Simulation summary

HSE gives UAgS₃ in No. 161 a calculated band gap Eg of 1.22 eV.
HSE gives the interface of Au(001) on β-Ga2O3(100) (remark: an idealized interface; the same calculation in r2SCAN failed its lab check on Si and Ge) an electron Schottky barrier height of 0.49 eV and a Schottky barrier height for holes of 3.69 eV.
r²SCAN gives Ce5Ir4 in Pnma a DOS at the Fermi level (SOC included) of 1.63 per eV per atom.
r²SCAN+rVV10 with HSE06 band edges predicts that the MoSe₂(0001)/Ba₅Ta₄O₁₅(0001) interface has a valence band offset of the film with respect to the substrate of 0.76 eV and a conduction band offset of the film with respect to the substrate of -2.18 eV.